Computed values

- MnP-type nickel monosilicide: r2SCAN meta-GGA unit cell volume (Z = 4) 95.15 Å³
- Zr3Pd4Sb4 (space group I-42m): MS1 volume of the unit cell (22 atoms) 497.1 Å³
- Hg5Te4Se (space group P3m1): r²SCAN+rVV10 cell volume 672.2 Å³, number of formula units Z 2
- Sr3Mg2As4 (space group C2/m): MACE-MPA-0 (machine-learned potential) unit-cell volume 484.9 Å³, number of atoms in the cell 18
- InSbSe3 (space group P3m1): r²SCAN+D3(BJ) conventional cell volume 132.2 Å³, number of formula units Z 1, volume per atom 26.45 Å³
- K2IrOs3O12 (space group C2): r2SCAN meta-GGA unit-cell volume 513.4 Å³, number of formula units Z 2
- NaYZr2O6 (space group Pmm2): SevenNet-l3i5 (machine-learned potential) volume of the conventional unit cell (Z = 1) 154.3 Å³, volume per atom 15.43 Å³
- Fe4Mn2CoPt (space group P4/mmm): GGA-PBE unit cell volume (8 atoms) 98.61 Å³
- Co3Pt3Ni (space group R3m): EAM (force field) conventional cell volume (hexagonal axes, Z = 3) 268.7 Å³
- ZnAg3 (space group Cmmm): PET-OMat-S (machine-learned potential) unit cell volume (Z = 2) 137.0 Å³
- AgPtPd2 (space group P4/mmm): DFT-LDA cell volume V 58.86 Å³, number of atoms in the cell 4, volume per atom 14.72 Å³
- TlAgSn2Cl6 (space group P1): r²SCAN+rVV10 volume of the unit cell (Z = 1) 278.9 Å³
- MgZrIrGa (space group F-43m): r2SCAN meta-GGA volume of the conventional unit cell 262.4 Å³, number of formula units Z 4, volume per atom 16.40 Å³
- GaGe3N5 (space group C2/m): r2SCAN meta-GGA unit cell volume 475.2 Å³, number of formula units Z 4, volume per atom 13.20 Å³
- Al2Te3 (space group I41md): HSE06 hybrid DFT cell volume V (20 atoms) 717.1 Å³, volume per atom 35.85 Å³
- Ni3Pd3C2 (space group C2): r2SCAN meta-GGA volume of the unit cell (Z = 2) 182.4 Å³